Computed values

compound, theory, remark, ΔVth [V], thickness added by the inserted layer [Å], ΔE per cation vs. crystalline oxide [eV]
"a-SiO2/largely crystalline HfO2 stack with a dipole layer of PaO_x, 3.6×10¹⁴ cations cm⁻²", r2SCAN, a learned potential made the glass; this method failed its lab check, -0.233, 1.673, 0.209